First-principles data

| formula | symmetry | theory | result |
|---|---|---|---|
| AgBi6O4(PO4)4 | P-1 | r²SCAN | abs(m_spin) on Ag (SOC) 0.46 μ_B; total spin moment (SOC included) 0.99 μB per formula unit |
| CsVMoO₆ | P3 | r²SCAN | ΔH_f -2.32 eV/atom |
| Li₃RhNp₂Se₆ | C2/m | r²SCAN | occupied Se 4p band center relative to the valence band maximum -3.19 eV |
| SrMgZn2 | Amm2 | HSEsol | mean atomic volume 24.5 Å³ per atom |